Crystal & Space group & System & Method & Remark & Formation energy with the Fermi level at midgap [eV] \\
\hline
MgSrSi & Pnma & Al$_{\mathrm{Mg}}$ defect, in the growth that favours it most & r2SCAN with HSE06 band edges & - & 0.33 \\
In$_2$SrO$_4$ & Pnma & Sr$_{\mathrm{i}}$ defect, in the growth that favours it most & r2SCAN with HSE06 band edges & further charges may be stable & 4.27 \\
GaBi$_{25}$O$_{39}$ & P1 & F$_{\mathrm{O}}$ defect, site 1a at 0.97 0.59 0.1, in the growth that favours it most & r2SCAN with HSE06 band edges & - & -0.22 \\
Bi$_2$TeO$_6$ & P2$_1$/c & v$_{\mathrm{O}}$ defect, site 4e at 0.14 0.09 0.22, in equilibrium with the phases into which the crystal would decompose & r2SCAN with HSE06 band edges & further charges may be stable & 2.60 \\
orthorhombic PdS2 & Pbca & O on S's site, in the growth that favours it most & r2SCAN+rVV10 with HSE06 band edges & - & 1.24 \\
GaLaOS$_2$ & Pbcm & F$_{\mathrm{O}}$ defect, in the growth that favours it most & r2SCAN with HSE06 band edges & - & 1.50 \\
ordered GaSb$_{0.25}$As$_{0.75}$ & P$\bar{4}$3m & O$_{\mathrm{As}}$ defect, in the growth that favours it most & r2SCAN+rVV10 with HSE06 band edges & - & 2.13 \\
BiYO$_3$ & Pnma & N$_{\mathrm{O}}$ defect, site 8d at 0.18 0.57 0.66, in the growth that favours it most & r2SCAN with HSE06 band edges & - & 2.65 \\
ordered Cd$_{0.5}$Zn$_{0.5}$Se & Pmn2$_1$ & v$_{\mathrm{Zn}}$ defect, in the growth that favours it most & r2SCAN+rVV10 with HSE06 band edges & further charges may be stable & 1.20 \\
InGeTe$_3$ & R$\bar{3}$ & N$_{\mathrm{Te}}$ defect, in the growth that favours it most & r2SCAN+rVV10 with HSE06 band edges & further charges may be stable & 3.12 \\
CdSiAsP & I2$_1$2$_1$2$_1$ & v$_{\mathrm{Si}}$ defect, in the growth that favours it most & r2SCAN with HSE06 band edges & further charges may be stable & 2.03 \\
ordered Mg$_{0.5}$Zn$_{0.5}$S & Pmc2$_1$ & F$_{\mathrm{S}}$ defect, site 2b at 0.5 0.34 0.87, in the growth that favours it most & r2SCAN with HSE06 band edges & further charges may be stable & 0.91 \\
C$_9$H$_7$NO$_4$Zn & C2/c & Cl$_{\mathrm{O}}$ defect, site 8f at 0.06 0.1 0.57, in equilibrium with the phases into which the crystal would decompose & r2SCAN+rVV10 with HSE06 band edges & further charges may be stable & 2.69 \\
BiAgSCl$_2$ & Cmcm & v$_{\mathrm{S}}$ defect, in the growth that favours it most & r2SCAN with HSE06 band edges & further charges may be stable & 1.41 \\
Ga$_2$MgBa$_2$P$_4$ & C2/m & v$_{\mathrm{P}}$ defect, site 4i at 0.48 0 0.23, in the growth that favours it most & r2SCAN with HSE06 band edges & further charges may be stable & 0.31 \\
TiCu$_2$Te$_3$ & C2/m & Cu$_{\mathrm{Ti}}$ defect, in the growth that favours it most & r2SCAN with HSE06 band edges & further charges may be stable & 0.86 \\
Cd$_2$Ge$_2$As$_3$P & C2 & O$_{\mathrm{As}}$ defect, site 4c at 0.25 0.26 0.72, in the growth that favours it most & r2SCAN+rVV10 with HSE06 band edges & further charges may be stable & 2.06 \\
ZnAl2Te4 & I-4 & Mg on Al's site, site 2b at 0 0 0.5, in the growth that favours it most & r2SCAN+rVV10 with HSE06 band edges & - & 0.15 \\
Bi$_2$O$_2$Se & C2/c & O$_{\mathrm{Se}}$ defect, in the growth that favours it most & r2SCAN+rVV10 with HSE06 band edges & further charges may be stable & 0.62 \\
PtS$_2$ & R$\bar{3}$m & Cl$_{\mathrm{S}}$ defect, in the growth that favours it most & r2SCAN+rVV10 with HSE06 band edges & - & 1.22 \\
HgZnSe2 & I-42d & Hg vacancy, in the growth that favours it most & r2SCAN+rVV10 with HSE06 band edges & - & 1.38 \\
GaAg$_2$YS$_4$ & P1 & Zr$_{\mathrm{Y}}$ defect, site 1a at 0.38 0.59 0.97, in the growth that favours it most & r2SCAN with HSE06 band edges & - & 0.31 \\
AlMgYSe$_4$ & Imma & Zr$_{\mathrm{Y}}$ defect, in the growth that favours it most & r2SCAN+rVV10 with HSE06 band edges & - & -0.64 \\
defect chalcopyrite Al$_2$ZnSe$_4$ & - & Al$_{\mathrm{Zn}}$ defect, in the growth that favours it most & r2SCAN with HSE06 band edges & further charges may be stable & -0.38 \\